DFT results

We ran HSE06 + SOC on valence-band holes in AuO (C2/c) and found that its Seebeck coefficient at 300 K (doping 1e+18 per cm³) is 73 μV/K, its Seebeck coefficient at 300 K (doping 1e+19 per cm³) is 138 μV/K, its Seebeck coefficient at 300 K (doping 1e+20 per cm³) is 159 μV/K and its Seebeck coefficient at 300 K (doping 1e+21 per cm³) is 36 μV/K.

When VMnAs2 (P-3m1) is calculated with r2SCAN meta-GGA, the plasma frequency is 2.39 eV, the rms Fermi velocity is 3.18 ×10⁵ m/s, the resistivity times mean free path is 30.4 ×10⁻¹⁶ Ω m², the lowest plasma frequency is 2.23 eV, the highest plasma frequency is 2.67 eV and the resistivity times mean free path along best axis is 26.0 ×10⁻¹⁶ Ω m².

When I4/mcm W5Si3 (110)/Fm-3m BaF2 (110) is calculated with r²SCAN+rVV10, the shortest distance across is 2.02 Å and the interface dipole is 2.36 eV.

When Sc4TiVNi6 (C2/m) (keeping the Sc4TiVPd6 lattice) is calculated with PET-OMat-S (machine-learned potential), the lowest optical phonon at the zone centre (negative if imaginary) is -65.58 cm⁻¹.

When Ba3Hf2VO9 (C2/m) is calculated with r²SCAN+U, the bulk modulus is 167 GPa.

We ran DFT (PBEsol) on Sr3CaSe8 (P2) (+2.4% uniaxial strain along [001]) and found that its lowest optical phonon at the zone centre (negative if imaginary) is 50.55 cm⁻¹.

We ran r2SCAN meta-GGA on a Cr3Ge contact on Ge (111) and found that its interface energy is 1.71 J/m².

We ran r2SCAN meta-GGA on Pd6GaSn (P4/mmm) and found that its absorption of a small sphere in water (400 to 700 nm) is 13 μm²/μm³ and its absorption of a small sphere in water (700 to 1350 nm) is 3.1 μm²/μm³.